Computed values

Q: What does r²SCAN give for La2MgZn2 (space group Cmmm)?
A: The average Bader charge of La is 1.04 e, the average Bader charge of Mg is 0.02 e and the average Bader charge of Zn is -1.05 e.

Q: What does rVV10 give for B2Cl3I3 (space group #174)?
A: The shear modulus (VRH average) is 3.61 GPa, the Young's modulus (Voigt–Reuss–Hill average) is 9.44 GPa, the c11 is 16.28 GPa, the c12 is 2.41 GPa and the c13 is 6.30 GPa.

Q: What does r2SCAN+rVV10 give for SrPdSnSb (space group #63)?
A: The Sr 4d partial density of states at the Fermi level per eV per Sr atom is 0.29, the Pd 4d partial density of states at the Fermi level per eV per Pd atom is 0.26, the Sn 5s partial density of states at the Fermi level per eV per Sn atom is 0.12, the Sn 5p partial density of states at the Fermi level per eV per Sn atom is 0.42, the Sb 5s partial density of states at the Fermi level per eV per Sb atom is 0.042 and the Sb 5p partial density of states at the Fermi level per eV per Sb atom is 0.50.

Task: estimate the r²SCAN result for CaNi3Ge2 (space group #191).
Answer: ε_2^inter(0.5 eV) 54, ε_2^inter(0.75 eV) 34, ε_2^inter(1 eV) 33, ε_2^inter(1.25 eV) 22, ε_2^inter(1.5 eV) 13 and ε_2^inter(2 eV) 11

Q: What does r²SCAN give for Hf4NiCuAs2 (space group #6)?
A: The intraband plasma frequency is 3.24 eV, the rms Fermi velocity ⟨v_F²⟩^(1/2) is 3.51 ×10⁵ m/s, the ρ_0 × λ is 17.6 ×10⁻¹⁶ Ω m², the ħω_p,min is 1.95 eV, the maximum plasma energy ħω_p is 4.70 eV and the product of resistivity and electron mean free path along the most favourable axis is 8.75 ×10⁻¹⁶ Ω m².

Task: estimate the HSE result for NiPt2F8 (space group C2/m).
Answer: calculated minimum vertical gap between the valence and conduction bands 2.92 eV

Task: estimate the HSE result for Ra2CaPoO6 (space group #225).
Answer: calculated minimum vertical gap between the valence and conduction bands 3.12 eV, calculated band gap with SOC 3.16 eV and calculated direct gap E_g,dir with spin-orbit coupling included 3.16 eV

Q: What does r²SCAN give for Ba2Mg15In2 (space group #166)?
A: The electric field gradient V_zz at Ba is 0.07 ×10²¹ V/m², the EFG asymmetry (Ba) is 0.00, the absolute value of eQV_zz/h at the barium nucleus is 0.388 MHz, the max. NQR freq. (Ba) is 0.194 MHz, the electric field gradient V_zz at In is -2.47 ×10²¹ V/m² and the EFG asymmetry (In) is 0.00.

Q: What does r²SCAN give for ZrCuAuIn (space group #216)?
A: The Zr 4d partial density of states at the Fermi level per eV per Zr atom is 0.75, the Cu 3d partial density of states at the Fermi level per eV per Cu atom is 0.045, the Au 5d partial density of states at the Fermi level per eV per Au atom is 0.10, the In 5s partial density of states at the Fermi level per eV per In atom is 0.015 and the In 5p partial density of states at the Fermi level per eV per In atom is 0.21.

Task: estimate the r²SCAN result for Sr3Au9Ge2 (space group #58).
Answer: average Bader charge of Sr 1.46 e, average Bader charge of Au -0.53 e and average Bader charge of Ge 0.20 e

Q: What does r2SCAN with spin–orbit coupling give for holes in olivine-type Mg2SiS4 (space group Pnma)?
A: The max. power factor/τ (T = 300 K) is 4.2 ×10¹⁰ W/(m K² s), the max. power factor/τ (T = 600 K) is 12 ×10¹⁰ W/(m K² s) and the max. power factor/τ (T = 900 K) is 19 ×10¹⁰ W/(m K² s).

Task: estimate the HSE result for cobalt on the barium site in B1 BaO.
Answer: (+2/+1) defect level above the top of the valence band 0.55 eV, (+2/+1) defect level below the bottom of the conduction band 2.78 eV, (+1/0) defect level above the top of the valence band 1.64 eV, (+1/0) defect level below the bottom of the conduction band 1.68 eV, (0/-1) defect level above the top of the valence band 2.36 eV and (0/-1) defect level below the bottom of the conduction band 0.97 eV

Q: What does r2SCAN+rVV10 give for the (101) surface of BaCl2 (space group #141)?
A: The VBM depth below vacuum is 7.5 eV.

Q: What does r2SCAN with HSE06 band edges give for the Nb3Ga/In2AsP(001) contact (remark: this method failed its lab check)?
A: The Φ_Bn is 0.01 eV and the Φ_Bp is 0.74 eV.

Task: estimate the r²SCAN result for chalcopyrite AgGaSe2.
Answer: Fröhlich coupling constant α_h 0.54 and electron Fröhlich coupling constant 0.26

Task: estimate the r2SCAN shifted to the HSE06 gap result for Ag3B6O10I (space group #62).
Answer: refractive index along the a axis at 589 nm 1.83, refractive index for 589 nm light polarised parallel to the b-axis 1.79 and real part of the refractive index for E ∥ c at 589 nm 1.80